strontium copper sulfide (Sr2Cu2S3) (#12), at 300 kelvin by r2SCAN meta-GGA => κL along a 2.7 W/m·K, κph ∥ b 4.5 W/m·K, c-axis lattice thermal conductivity 2.1 W/m·K
Mn3WO6 (R-3), at 300 K by r²SCAN+U => κL along a 2.1 W/m·K, κph ∥ b 2.1 W/m·K, c-axis lattice thermal conductivity 1.8 W/m·K
bismuth zinc indium sulfide (BiZnInS4) (#74), at 300 kelvin by r2SCAN meta-GGA => κL 2.6 W/m·K, κ_lat without phonon-isotope scattering 2.6 W/m·K, lattice thermal conductivity at a grain size of 100 nm 1.5 W/m·K, phononic thermal diffusivity 1.6 mm²/s, volumetric specific heat at constant volume 1.66 MJ/(m³ K), anharmonic linewidth/frequency (heat-capacity-weighted, %) 4.2
CuIn5Te8 (P-42m), at 600 K by r²SCAN+rVV10 => κL 1.1 W/m·K, κ_lat without phonon-isotope scattering 1.1 W/m·K, lattice thermal conductivity at a grain size of 100 nm 0.83 W/m·K, phononic thermal diffusivity 0.92 mm²/s, volumetric specific heat at constant volume 1.20 MJ/(m³ K), anharmonic linewidth/frequency (heat-capacity-weighted, %) 5.0
Sr6CaZr(BO3)6 (R-3), at 300 K by r2SCAN meta-GGA => κL along a 1.2 W/m·K, κph ∥ b 1.2 W/m·K, c-axis lattice thermal conductivity 1.5 W/m·K
yttrium scandium oxide (Y3ScO6) (#36), at 300 kelvin by r2SCAN meta-GGA => κL along a 4.2 W/m·K, κph ∥ b 4.3 W/m·K, c-axis lattice thermal conductivity 5.6 W/m·K
sodium lanthanum cerium sulfide (Na4La3CeS8) (#166), at 300 kelvin by r²SCAN+rVV10 => κL along a 4.1 W/m·K, κph ∥ b 4.1 W/m·K, c-axis lattice thermal conductivity 2.2 W/m·K
strontium aluminum nitride (Sr3Al2N4) (#52), at 300 kelvin by r2SCAN meta-GGA => κL 3.7 W/m·K, κ_lat without phonon-isotope scattering 3.8 W/m·K, lattice thermal conductivity at a grain size of 100 nm 3.0 W/m·K, phononic thermal diffusivity 1.8 mm²/s, volumetric specific heat at constant volume 2.05 MJ/(m³ K), anharmonic linewidth/frequency (heat-capacity-weighted, %) 1.8